First-principles data

[r²SCAN] La2PdCuZn4 (Amm2, No. 38) (remark: metallic, and in good metals electrons carry most of the heat): electronic thermal conductivity from the Wiedemann–Franz law at 300 K = 16 W/(m K), B/G = 2.88, speed of sound (longitudinal) = 3.82 km s⁻¹, transverse sound velocity = 1.86 km s⁻¹, mean sound speed = 2.09 km s⁻¹, characteristic Debye temperature Θ = 232 K, lower limit of lattice thermal conductivity = 0.58 W/(m K)
[r²SCAN] Ni2AuIn (P4/mmm, No. 123) (remark: metallic, and in good metals electrons carry most of the heat): carrier thermal conductivity LσT at 300 K calculated with PBEsol = 66 W/(m K), B/G = 2.51, speed of sound (longitudinal) = 4.50 km s⁻¹, transverse sound velocity = 2.30 km s⁻¹, mean sound speed = 2.57 km s⁻¹, characteristic Debye temperature Θ = 315 K, lower limit of lattice thermal conductivity = 0.86 W/(m K)
[r²SCAN] ZrAgZn2 (Fm-3m, No. 225) (remark: metallic, and in good metals electrons carry most of the heat): electronic thermal conductivity from the Wiedemann–Franz law at 300 K = 26 W/(m K), B/G = 2.63, speed of sound (longitudinal) = 4.57 km s⁻¹, transverse sound velocity = 2.30 km s⁻¹, mean sound speed = 2.58 km s⁻¹, characteristic Debye temperature Θ = 301 K, lower limit of lattice thermal conductivity = 0.78 W/(m K)
[r²SCAN] La2Pd6Zn (P-3m1, No. 164) (remark: metallic, and in good metals electrons carry most of the heat): electronic thermal conductivity from the Wiedemann–Franz law at 300 K = 57 W/(m K), B/G = 3.42, speed of sound (longitudinal) = 4.08 km s⁻¹, transverse sound velocity = 1.87 km s⁻¹, mean sound speed = 2.11 km s⁻¹, characteristic Debye temperature Θ = 235 K, lower limit of lattice thermal conductivity = 0.61 W/(m K)
[r²SCAN] BaPd4B (Pnma, No. 62) (remark: metallic, and in good metals electrons carry most of the heat): electronic thermal conductivity from the Wiedemann–Franz law at 300 K = 30 W/(m K), B/G = 2.64, speed of sound (longitudinal) = 4.16 km s⁻¹, transverse sound velocity = 2.09 km s⁻¹, mean sound speed = 2.34 km s⁻¹, characteristic Debye temperature Θ = 269 K, lower limit of lattice thermal conductivity = 0.69 W/(m K)
[r²SCAN] Y3Ir2In3 (P-62m) (remark: metallic, and in good metals electrons carry most of the heat): electronic thermal conductivity from the Wiedemann–Franz law at 300 K = 14 W/(m K), B/G = 2.35, speed of sound (longitudinal) = 3.99 km s⁻¹, transverse sound velocity = 2.08 km s⁻¹, mean sound speed = 2.33 km s⁻¹, characteristic Debye temperature Θ = 244 K, lower limit of lattice thermal conductivity = 0.56 W/(m K)
[r²SCAN] 211 MAX phase Ta2AlC (remark: metallic, and in good metals electrons carry most of the heat): electronic thermal conductivity from the Wiedemann–Franz law at 300 K = 55 W/(m K), B/G = 1.61, speed of sound (longitudinal) = 5.71 km s⁻¹, transverse sound velocity = 3.33 km s⁻¹, mean sound speed = 3.69 km s⁻¹, characteristic Debye temperature Θ = 453 K, lower limit of lattice thermal conductivity = 1.2 W/(m K); vs observed: longitudinal speed of sound = 5350 m/s (211 MAX phase), transverse speed of sound = 3250 m/s (211 MAX phase), Debye temperature = 326 K (211 MAX phase, calorimetric)
[r²SCAN] MgRuRhSi (F-43m, No. 216) (remark: metallic, and in good metals electrons carry most of the heat): electronic thermal conductivity from the Wiedemann–Franz law at 300 K = 210 W/(m K), B/G = 1.93, speed of sound (longitudinal) = 6.60 km s⁻¹, transverse sound velocity = 3.65 km s⁻¹, mean sound speed = 4.07 km s⁻¹, characteristic Debye temperature Θ = 514 K, lower limit of lattice thermal conductivity = 1.4 W/(m K)